Simulation summary

formula & symmetry & system & functional & outward displacement of the outermost Mn atoms relative to the slab centre [Å] \\
\hline
(010) Mn2Nb2O7 surface & C2/m & top layer Mn, then 2 O & r²SCAN+U & -0.23 \\